First-principles data

Q: What does r2SCAN with HSE06 band edges give for interstitial Zn in Zn2TiO4 (P4322) (in the growth that favours it most) (remark: further charges may be stable)?
A: The E_f(q = +2, EF = E_VBM) is -3.56 eV.